Simulation summary

With r2SCAN, we obtain for Ba5NbN5 (Pbcm, no. 57) a gap slope with pressure of 5.3 meV/GPa, a computed gap slope with log volume of -0.35 eV, a computed least direct gap slope with log volume of -1.03 eV and a hydrostatic bulk modulus of 66.3 GPa.
With r2SCAN, we obtain for La2Cu5Zn12 (R-3m, no. 166) a computed band gap of 0.00 eV.
Calculations on SrCa5O6 (C2/m, no. 12) with r2SCAN yield a rms displacement along one axis at 298 K (Sr) of 0.069 Å, a rms displacement along one axis at 298 K (Ca) of 0.073 Å and a rms displacement along one axis at 298 K (O) of 0.079 Å.
Calculations on C16H28MnN10O10 (P-1, no. 2) with r2SCAN+rVV10 yield a nearest neighbours (O–H) of 0.97 Å, a nearest neighbours (C–H) of 1.08 Å, a nearest neighbours (C–O) of 1.25 Å, a nearest neighbours (N–N) of 1.31 Å, a nearest neighbours (C–N) of 1.32 Å and a nearest neighbours (Mn–O) of 2.16 Å.